First-principles data

| Crystal | Symmetry | Functional | Result |
|---|---|---|---|
| MgTlAlTe4 | I-4 | DFT-PBEsol | cell volume (Z = 2) 461.5 Å³; volume per atom 32.96 Å³ |
| AlPS2TeSe | P1 | DFT-r2SCAN | cell volume 162.0 Å³; number of atoms in the cell 6 |
| Al5P2As2Sb | I-4m2 | GFN1-xTB (tight binding) | cell volume 441.6 Å³; number of formula units Z 2 |
| Ga4AsSb3 | R3m | DFT-PBEsol | cell volume (hexagonal axes) 1301 Å³; number of formula units Z 6; volume per atom 27.10 Å³ |
| EuSb2F12 | C2 | r2SCAN+rVV10 | cell volume (Z = 2) 444.6 Å³ |
| Mg6TlGaN | F-43m | r2SCAN+D3(BJ) | cell volume (Z = 4) 643.1 Å³ |
| SrMo2O6 | P4/mmm | DFT-r2SCAN | cell volume (Z = 1) 116.8 Å³ |
| SrCoCuGa2 | P4/mmm | MACE-MPA-0 (machine-learned potential) | cell volume 99.74 Å³; number of atoms in the cell 5 |
| MgAg5 | Amm2 | DFT-r2SCAN | cell volume (12 atoms) 209.9 Å³ |
| NaCuUTe3 | Cmcm | r2SCAN+rVV10 | cell volume 697.4 Å³; number of formula units Z 4 |
| Ga6P4SbAs | C222 | PET-OMAD-S (machine-learned potential) | cell volume 522.4 Å³; number of formula units Z 2; volume per atom 21.77 Å³ |
| Ta5Ga2P | I4/mcm | DFT-r2SCAN | cell volume 513.6 Å³; number of formula units Z 4 |
| CeNi | Pm-3m | OFR2 | cell volume (2 atoms) 37.81 Å³; volume per atom 18.90 Å³ |
| LiMgPdSn | F-43m | DFT-PBEsol | cell volume (16 atoms) 265.6 Å³; volume per atom 16.60 Å³ |
| Fe2Co2Ge | R-3m | DFT-r2SCAN | cell volume (hexagonal axes, 30 atoms) 345.0 Å³; volume per atom 11.50 Å³ |
| Ag2PSe4 | I-42m | DFT-r2SCAN | cell volume 379.5 Å³; number of formula units Z 2 |